DFT results

We ran DFT-r2SCAN on monoclinic Ir$_{3}$Ru$_{3}$V$_{2}$ [Pm, #6] and found that its L* is 85, its CIE a* is -1, its color parameter b* is -4 and its C*$_{ab}$ is 4.

We ran DFT-r2SCAN on BaPtZn2 [R-3m] and found that its L* is 77, its CIE a* is 1, its color parameter b* is 5 and its C*$_{ab}$ is 5.

When tetragonal Cu$_{2}$AgSiSe$_{4}$ [I$\bar{4}$2m, #121] is calculated with DFT-r2SCAN, the L* is 49, the CIE a* is -4, the color parameter b* is -13 and the C*$_{ab}$ is 13.

When hexagonal Al$_{6}$Cu$_{3}$Sr$_{2}$ [P$\bar{6}$2m, #189] is calculated with DFT-r2SCAN, the L* is 80, the CIE a* is 1, the color parameter b* is 2 and the C*$_{ab}$ is 2.

When BaZnInSn2 [I-4m2] is calculated with DFT-r2SCAN, the L* is 83, the CIE a* is 0.00, the color parameter b* is 1 and the C*$_{ab}$ is 1.

We ran DFT-r2SCAN on orthorhombic SnZn$_{5}$Pr$_{2}$ [Cmcm, #63] and found that its L* is 76, its CIE a* is 1, its color parameter b* is -4 and its C*$_{ab}$ is 4.

We ran r2SCAN+rVV10 on tetragonal La$_{4}$GeSe$_{3}$ [I4/mmm, #139] and found that its L* is 60, its CIE a* is 0.00, its color parameter b* is 1 and its C*$_{ab}$ is 2.

We ran DFT-r2SCAN on hexagonal Al$_{3}$Pt$_{2}$La [P6/mmm, #191] and found that its L* is 77, its CIE a* is 3, its color parameter b* is 3 and its C*$_{ab}$ is 4.

We ran DFT-r2SCAN on Y3Pt4Si4 [Immm] and found that its L* is 71, its CIE a* is -2, its color parameter b* is 16 and its C*$_{ab}$ is 16.

When tetragonal ZnIrNi [I4mm, #107] is calculated with DFT-r2SCAN, the L* is 86, the CIE a* is -1, the color parameter b* is 2 and the C*$_{ab}$ is 2.

We ran DFT-r2SCAN on orthorhombic SnRh$_{2}$Ba [Pmmn, #59] and found that its L* is 75, its CIE a* is 4, its color parameter b* is -4 and its C*$_{ab}$ is 5.

When cubic NiCoSc$_{2}$ [Fm$\bar{3}$m, #225] is calculated with DFT-r2SCAN, the L* is 72, the CIE a* is 0.00, the color parameter b* is 4 and the C*$_{ab}$ is 4.